First-principles data

hexagonal La2O2S (P-3m1) by HSE06 → calculated lowest direct bandgap 4.42 eV
trigonal CHfW (P3m1, trigonal) by PET-MAD-S 1.6 (machine-learned potential) → shear modulus (VRH average) 111.0 GPa, VRH-averaged elastic modulus E 287.4 GPa, c11 416.6 GPa, c12 124.8 GPa, c13 147.6 GPa, c33 432.0 GPa
orthorhombic CoK2O3 (Cmcm, orthorhombic) by r2SCAN+U → theoretical density 2.85 g cm⁻³, energy relative to competing phases 31 meV per atom
tetragonal BiISr (P4/nmm, tetragonal) by rev-vdW-DF2 → volume 35.2 A^3/atom